Task: estimate the DFT-HSE06 result for a chemically disordered alloy of Lu0.375Bi0.625VO4 in I41/amd.
Answer: theoretical band gap with SOC 3.92 eV and theoretical band gap bowing parameter 1.52 eV